First-principles data

Compound & Symmetry & Method & Result \\
\hline
InGaF6 (indium gallium fluoride) & P-31c, trigonal & r²SCAN & electrons per atom (filled shells, Ga 4p) 0.6; band centre from the valence band top (filled shells, Ga 4p) -2.70 eV; electrons per atom (filled shells, F 2p) 5.6; band centre from the valence band top (filled shells, F 2p) -1.23 eV \\
Sr2CrPuO6 (strontium chromium plutonium oxide) & P-1, triclinic & r²SCAN+U & electrons per atom (filled shells, O 2p) 4.9; band centre from the valence band top (filled shells, O 2p) -2.93 eV \\
La5RhSi2 (lanthanum rhodium silicide) & Pnma, orthorhombic & r²SCAN & electrons per atom (filled shells, Si 3p) 3.0; band centre from the Fermi level (filled shells, Si 3p) -1.55 eV \\
Mg2Pd3Ag3 intermetallic & Pmmm, orthorhombic & r²SCAN & electrons per atom (filled shells, Pd 4d) 9.6; band centre from the Fermi level (filled shells, Pd 4d) -2.51 eV; electrons per atom (filled shells, Ag 4d) 9.9; band centre from the Fermi level (filled shells, Ag 4d) -4.86 eV \\
Ti4CSb2 & Pbam, orthorhombic & r²SCAN & electrons per atom (filled shells, Sb 5p) 3.7; band centre from the Fermi level (filled shells, Sb 5p) -3.69 eV \\
Pt2MnGa intermetallic & P4/mmm, tetragonal & r²SCAN & electrons per atom (filled shells, Pt 5d) 9.0; band centre from the Fermi level (filled shells, Pt 5d) -4.01 eV; electrons per atom (filled shells, Mn 3d) 5.5; band centre from the Fermi level (filled shells, Mn 3d) -3.30 eV; electrons per atom (filled shells, Ga 4s) 1.3; band centre from the Fermi level (filled shells, Ga 4s) -7.50 eV \\
RbTl2VSe4 (rubidium thallium vanadium selenide) & I-42m, tetragonal & r²SCAN+rVV10 & electrons per atom (filled shells, Rb 4p) 6.0; band centre from the valence band top (filled shells, Rb 4p) -10.28 eV; electrons per atom (filled shells, Tl 6s) 1.8; band centre from the valence band top (filled shells, Tl 6s) -4.06 eV; electrons per atom (filled shells, Tl 6p) 1.1; electrons per atom (filled shells, V 3d) 3.7 \\
CsYPuBr6 (cesium yttrium plutonium bromide) & P-31c, trigonal & r²SCAN+U & electrons per atom (filled shells, Pu 5f) 6.0; band centre from the valence band top (filled shells, Pu 5f) -0.35 eV; electrons per atom (filled shells, Br 4p) 5.4; band centre from the valence band top (filled shells, Br 4p) -4.96 eV \\